Calculated properties

Crystal; Space group; Functional; Result
Bi2Se; P-3m1; rev-vdW-DF2; "unit cell volume 286.2 Å³; number of formula units Z 3"
In6TeO12; R-3; DFT-HSE06; "unit cell volume (hexagonal axes) 698.8 Å³; number of atoms in the cell 57; volume per atom 12.26 Å³"